LiTiIrSi (space group F-43m) | DFT (r2SCAN) | formation enthalpy: -0.92 eV per atom
orthorhombic Bi$_{2}$MoO$_{6}$ | DFT (r2SCAN) | formation enthalpy: -1.75 eV per atom